| crystal | symmetry | case | method | remark | result |
|---|---|---|---|---|---|
| Ti8CN7 | Fm-3m | neutral Ti vacancy, site 8c at 0.25 0.25 0.25, Ti-rich | r2SCAN | - | defect formation energy (no ionic relaxation) 4.15 eV; change in total magnetization 0.0 μ_B |
| Zn3Mo2O9 | P21/m | neutral V_Zn, 2a position, fractional coordinates 0, 0, 0, zinc-rich environment | r2SCAN | - | defect formation energy (no ionic relaxation) 6.88 eV; change in total magnetization 2 μ_B |
| CaMo6S8 | R-3 | neutral Mo vacancy, Mo-rich | r2SCAN | - | defect formation energy (no ionic relaxation) 2.95 eV; change in total magnetization 0.0 μ_B |
| Na3SbSe3 | P213 | neutral Sb vacancy, Sb-rich | r2SCAN+rVV10 | - | defect formation energy (no ionic relaxation) 3.78 eV; change in total magnetization 1 μ_B |
| InAl3N4 | Cm | neutral Al vacancy, site 2a at 0.75 0 0.09, Al-rich | r2SCAN | - | defect formation energy (no ionic relaxation) 10.26 eV; change in total magnetization 3 μ_B |
| SrMgGe | Pnma | neutral Mg vacancy, Mg-rich | r2SCAN | - | defect formation energy (no ionic relaxation) 1.83 eV; change in total magnetization 0.0 μ_B |
| L12 VRh3 | - | neutral Vac_Rh, μ_Rh at the Rh-rich limit | r2SCAN | - | defect formation energy (no ionic relaxation) 2.95 eV; change in total magnetization 0.0 μ_B |
| r-boron monosulfide | R-3m | neutral V_S, μ_S at the S-rich limit | r2SCAN+rVV10 | - | defect formation energy (no ionic relaxation) 4.73 eV; change in total magnetization 0.0 μ_B |
| spinel zinc gallate | - | neutral V_Ga, μ_Ga at the Ga-rich limit | r2SCAN | - | defect formation energy (no ionic relaxation) 10.67 eV; change in total magnetization 1 μ_B |
| K3PtH5 | P4/mbm | neutral V_Pt, μ_Pt at the Pt-rich limit | r2SCAN | - | defect formation energy (no ionic relaxation) 6.67 eV; change in total magnetization 0.0 μ_B |
| CuAl2Si2O7F2 | Pnma | neutral O vacancy, site 8d at 0.24 0.65 0.47, O-rich | r2SCAN | - | defect formation energy (no ionic relaxation) 6.08 eV; change in total magnetization 0.0 μ_B |
| FeTaTe3 | P21/m | neutral V_Fe, μ_Fe at the Fe-rich limit | r2SCAN+rVV10 | - | defect formation energy (no ionic relaxation) 0.72 eV |
| Sr3ZnPtO6 | R-3c | neutral O vacancy, O-rich | r2SCAN | - | defect formation energy (no ionic relaxation) 4.38 eV; change in total magnetization 0.0 μ_B |
| Ag2CuPS4 | I-4 | neutral V_Cu, μ_Cu at the Cu-rich limit | r2SCAN | - | defect formation energy (no ionic relaxation) 0.97 eV |
| Dy2O2S (dysprosium oxysulfide) | P-3m1 | neutral V_O, μ_O at the O-rich limit | r2SCAN | - | defect formation energy (no ionic relaxation) 6.95 eV; change in total magnetization ΔM (4f moments not counted) 0.0 μ_B |
| Rb2LiVS4 | Fddd | neutral Vac_Li, μ_Li at the Li-rich limit | r2SCAN+rVV10 | - | defect formation energy (no ionic relaxation) 3.79 eV; change in total magnetization 1 μ_B |
| monoclinic SrIrO3 | - | neutral V_Sr, 8f position, fractional coordinates 0.02, 0.33, 0.6, strontium-rich environment | r2SCAN | - | defect formation energy (no ionic relaxation) 7.18 eV; change in total magnetization 2.2 μ_B |
| cubic hafnium(IV) nitride | I-43d | neutral V_Hf, μ_Hf at the Hf-rich limit | r2SCAN | - | defect formation energy (no ionic relaxation) 11.92 eV; change in total magnetization 0.0 μ_B |
| LaAlSi2 | P-3m1 | neutral V_La, μ_La at the La-rich limit | r2SCAN | - | defect formation energy (no ionic relaxation) 4.07 eV |
| Ti3SiN | Cmcm | neutral N vacancy, N-rich | r2SCAN | - | defect formation energy (no ionic relaxation) 4.95 eV; change in total magnetization 0.0 μ_B |
| AlTi3N4 | Pm-3m | neutral V_Ti, μ_Ti at the Ti-rich limit | r2SCAN | - | defect formation energy (no ionic relaxation) 3.41 eV; change in total magnetization 0.0 μ_B |
| orthorhombic LaGaO3 | Pnma | neutral Ga vacancy, Ga-rich | r2SCAN | - | defect formation energy (no ionic relaxation) 10.55 eV; change in total magnetization 1 μ_B |
| Rh7B3 | P63mc | neutral V_B, μ_B at the B-rich limit | r2SCAN | - | defect formation energy (no ionic relaxation) 1.71 eV; change in total magnetization 0.0 μ_B |
| Lu6Ge4O17 | P2/c | neutral V_Ge, 4g (0.12, 0.36, 0.9), germanium-rich growth | r2SCAN | - | defect formation energy (no ionic relaxation) 12.42 eV; change in total magnetization 2 μ_B |
| V2Se9 | C2/c | neutral Vac_V, μ_V at the V-rich limit | r2SCAN+rVV10 | - | defect formation energy (no ionic relaxation) 5.15 eV; change in total magnetization 1 μ_B |
| CaCN2 (calcium cyanamide) | R-3m | neutral V_N, μ_N at the N-rich limit | r2SCAN | - | defect formation energy (no ionic relaxation) 4.23 eV; change in total magnetization 1 μ_B |
| NiB (nickel monoboride) | Cmcm | neutral V_B, μ_B at the B-rich limit | r2SCAN | - | defect formation energy (no ionic relaxation) 0.28 eV; change in total magnetization 0.0 μ_B |
| cubic hafnium oxide | Fm-3m | neutral V_O, μ_O at the O-rich limit | r2SCAN | Another defect let the crystal relax to a form that is 6 meV per atom lower, so the crystal is unstable at 0 K, and these numbers are for the undistorted form | defect formation energy (no ionic relaxation) 6.61 eV; change in total magnetization 0.0 μ_B |
| Mo2S3 (molybdenum sesquisulfide) | P21/m | neutral V_S, Wyckoff position 2e at (0.97, 0.25, 0.66), S-rich limit | r2SCAN | - | defect formation energy (no ionic relaxation) 3.13 eV |
| Sc2SiS | Cmcm | neutral V_S, μ_S at the S-rich limit | r2SCAN | - | defect formation energy (no ionic relaxation) 4.68 eV; change in total magnetization 0.0 μ_B |
| Ba3W2O9 | R-3c | neutral V_O, Wyckoff position 18e at (0.85, 0, 0.25), O-rich limit | r2SCAN | - | defect formation energy (no ionic relaxation) 5.33 eV; change in total magnetization 0.0 μ_B |
| LaNiO3 | R-3c | neutral Ni vacancy, Ni-rich | r2SCAN+U | - | defect formation energy (no ionic relaxation) 5.25 eV; change in total magnetization -4 μ_B |